Computed values

Chevrel phase Mo6CeS8 | DFT (r2SCAN) | Ce 5d partial density of states at the Fermi level per eV per Ce atom 0.12 | Ce 4f partial density of states at the Fermi level per eV per Ce atom 0.59 | Mo 4d partial density of states at the Fermi level per eV per Mo atom 0.63 | S 3p partial density of states at the Fermi level per eV per S atom 0.17